{"compound": "lithium rhodium fluoride Li2RhF6", "space_group": "P42/mnm", "method": "HSE", "calculated band gap [eV]": 2.15}
{"compound": "Y3S2", "space_group": "R-3c", "method": "HSE", "calculated band gap [eV]": 0.00}
{"compound": "MgSc5Ni3Ag3", "space_group": "Imm2", "method": "HSE12s", "calculated band gap [eV]": 0.00}
{"compound": "TiCrIrAl intermetallic", "space_group": "F-43m", "method": "HSE", "calculated band gap [eV]": 0.00}